Calculated properties

rhombohedral Mo₃Se₃I in R3̄ was studied in PBEsol+DMFT, where its largest local d moment surviving at long times in the paramagnet equals 0.156 μB and its largest instantaneous d-shell magnetic moment equals 1.724 μB. cubic HfRuIrTl in F4̄3m was studied in PBEsol+DMFT, where its largest local d moment surviving at long times in the paramagnet equals 0.074 μB, its largest instantaneous d-shell magnetic moment equals 1.447 μB and its quasiparticle mass renormalisation equals 1.107. tetragonal Mn₃Fe₃Co₂Ni₂ in P4mm was studied in PBEsol+DMFT, where its largest local d moment surviving at long times in the paramagnet equals 1.704 μB, its largest instantaneous d-shell magnetic moment equals 2.509 μB and its quasiparticle mass renormalisation equals 2.639. cubic MoTlCl₆ in Fm3̄m was studied in PBEsol+DMFT, where its largest local d moment surviving at long times in the paramagnet equals 0.921 μB and its largest instantaneous d-shell magnetic moment equals 1.780 μB.